Calculated properties

- Fe4CoGa (space group P3m1): r²SCAN density 8.15 g/cm³, energy above competing phases 47 meV/atom, cohesive energy 4.48 eV/atom, states at Fermi level 0.55 per eV per atom
- BaZn(CO3)F2 (space group P63/m): r²SCAN+U ΔSCF, scaled to measurement estimated energy of Ce³⁺'s lowest 4f-5d absorption 4.84 eV